Calculated properties

CaScGa3 [Cmcm]
functional: DFT-r2SCAN
E_hull: 55 meV per atom
E_coh: 3.51 eV per atom
electronic DOS g(E_F): 0.54 per eV per atom
bare linear specific-heat coefficient γ_b: 6.40 mJ/(mol K²)
density: 4.62 g/cm^3

Mn5Rh6Zn [Immm]
functional: DFT-r2SCAN
E_hull: 2 meV per atom
E_coh: 4.62 eV per atom
electronic DOS g(E_F): 0.68 per eV per atom
bare linear specific-heat coefficient γ_b: 19.2 mJ/(mol K²)
density: 9.59 g/cm^3

TiV2SiC4 [Pmm2]
functional: PBEsol+DMFT
γ_el: 9.904 mJ/(mol K²)

PdAuSb2 [P-3m1]
functional: PBEsol+DMFT
γ_el: 3.824 mJ/(mol K²)

La5GaSe8 [I-4]
functional: r²SCAN+rVV10
heat capacity at constant volume (50 K): 160 J/(mol K)
heat capacity at constant volume (100 K): 276 J/(mol K)
heat capacity at constant volume (200 K): 328 J/(mol K)
heat capacity at constant volume (298 K): 339 J/(mol K)
heat capacity at constant volume (600 K): 347 J/(mol K)
heat capacity at constant volume (1000 K): 349 J/(mol K)

La2Sb5 [P21/m]
functional: r²SCAN+rVV10
E_hull: 0.0 meV per atom
E_coh: 4.10 eV per atom
electronic DOS g(E_F): 0.03 per eV per atom
bare linear specific-heat coefficient γ_b: 0.49 mJ/(mol K²)
density: 6.56 g/cm^3
DFT+SOC formation energy: -0.898 eV per atom

Ti6Fe4AlIn [I4/mmm]
functional: PBEsol+DMFT
γ_el: 29.29 mJ/(mol K²)

CoPd2Zn [P4mm], +1.5% biaxial strain in the (001) plane
functional: PBEsol+DMFT
γ_el: 35.188 mJ/(mol K²)

NiAuIn4 [P4/mmm]
functional: PBEsol+DMFT
γ_el: 5.436 mJ/(mol K²)

LaAu4Ga [Cmcm]
functional: DFT-r2SCAN
E_hull: 80 meV per atom
E_coh: 3.94 eV per atom
electronic DOS g(E_F): 0.42 per eV per atom
bare linear specific-heat coefficient γ_b: 5.94 mJ/(mol K²)
density: 13.43 g/cm^3
DFT+SOC formation energy: -0.541 eV per atom

TiCu2 [P6/mmm]
functional: DFT-r2SCAN
E_hull: 23 meV per atom
E_coh: 4.26 eV per atom
electronic DOS g(E_F): 0.62 per eV per atom
bare linear specific-heat coefficient γ_b: 4.38 mJ/(mol K²)
density: 7.46 g/cm^3

TaNb5W4 [P4/mmm]
functional: DFT-r2SCAN
E_hull: 35 meV per atom
E_coh: 7.22 eV per atom
electronic DOS g(E_F): 0.84 per eV per atom
bare linear specific-heat coefficient γ_b: 19.7 mJ/(mol K²)
density: 13.45 g/cm^3
DFT+SOC formation energy: -0.015 eV per atom